Simulation summary

Cu2ScAlO4 [C2/m]
functional: PBE+U
unit cell volume (16 atoms): 188.2 Å³

BaMgF4 [Cmc21]
functional: BLYP
unit cell volume (24 atoms): 375.4 Å³

WPd2Ag [P4/mmm]
functional: PET-MAD-S 1.6 (machine-learned potential)
unit cell volume: 62.57 Å³
number of formula units Z: 1
volume per atom: 15.64 Å³

MgGeN2 (magnesium germanium nitride) [P3m1]
functional: MACE-MPA-0+D3(BJ) (machine-learned potential)
unit cell volume (4 atoms): 48.73 Å³
volume per atom: 12.18 Å³

Ga2SiTe5 [Pnnm]
functional: r²SCAN+rVV10
unit cell volume (Z = 4): 1032 Å³

NbW2MoS8 [Pmm2]
functional: PBE+D3(BJ)
unit cell volume: 211.2 Å³
number of atoms in the cell: 12

Li2MgSiTe4 [I-4]
functional: r²SCAN
unit cell volume: 494.1 Å³
number of atoms in the cell: 16
volume per atom: 30.88 Å³

HfZrC2 [R-3m]
functional: GGA-PBEsol
unit cell volume (hexagonal axes): 149.6 Å³
number of formula units Z: 3

geikielite (MgTiO3) [R-3]
functional: r²SCAN
unit cell volume (hexagonal axes): 306.9 Å³
number of atoms in the cell: 30
volume per atom: 10.23 Å³

rock-salt lanthanum monotelluride
functional: r²SCAN
unit cell volume: 273.9 Å³
number of formula units Z: 4
volume per atom: 34.23 Å³

CoIr [Pnma]
functional: r²SCAN
unit cell volume: 101.0 Å³
number of formula units Z: 4

Cu3CrS4 [P-43m]
functional: r²SCAN
unit cell volume (8 atoms): 155.8 Å³
volume per atom: 19.48 Å³